Calculated properties

With GGA-PBE, we obtain for HfSiO4 (hafnium(IV) silicate) (space group F-43m, no. 216) a cell volume V of 555.1 Å³ and a number of formula units Z of 4.

With GGA-PBEsol, we obtain for CaRh2In (space group R-3m) a conventional cell volume (hexagonal axes, 12 atoms) of 262.0 Å³.

With MACE-MPA-0 (machine-learned potential), we obtain for rock-salt BaS (space group Fm-3m) a cell volume V of 270.0 Å³ and a number of atoms in the cell of 8.

With r²SCAN, we obtain for zircon-type scandium orthovanadate (space group I41/amd, no. 141) a cell volume V of 281.2 Å³ and a number of formula units Z of 4.

Calculations on Zn2SeTe (space group R3m, no. 160) with PET-OMat-S (machine-learned potential) yield a unit cell volume (hexagonal axes) of 319.1 Å³ and a number of formula units Z of 3.

With HSEsol, we obtain for ZnHg2Te3 (space group I4/mmm, no. 139) a volume of the conventional unit cell (Z = 2) of 307.7 Å³.

With vdW-DF-cx, we obtain for ReMoS4 (space group Cm, no. 8) a unit cell volume of 208.1 Å³ and a number of atoms in the cell of 12.

With r²SCAN+rVV10, we obtain for SnP2S6 (space group R3, no. 146) a unit cell volume (hexagonal axes) of 611.0 Å³ and a number of formula units Z of 3.

With LDA, we obtain for ScAgSn (space group F-43m) a unit-cell volume (Z = 4) of 254.9 Å³.

Calculations on Zn3Cd3MgO7 (space group Cm, no. 8) with GGA-PBE yield a unit cell volume of 395.8 Å³ and a number of formula units Z of 2.

Calculations on Cs2MgPbCl6 (space group Fm-3m) with vdW-DF3-opt1 yield a cell volume V of 1188 Å³, a number of formula units Z of 4 and a volume per atom of 29.70 Å³.

Calculations on Sc4Sb3Se (space group Cmmm, no. 65) with r²SCAN+rVV10 yield a cell volume V (Z = 2) of 382.7 Å³ and a volume per atom of 23.92 Å³.